Ag3Co (space group No. 139) by PBEsol+SOC (remark: not the ground state) → magnetic moment 1.68 μB per formula unit
In3GaP4 (space group No. 215) by r2SCAN → magnetic moment 0.00 μB per formula unit
Sn2P2Se6 (space group Pc) by r2SCAN+rVV10 → magnetic moment 0.00 μB per formula unit
MnTa (space group No. 59) by PBEsol (remark: not the ground state) → magnetic moment 2.35 μB per formula unit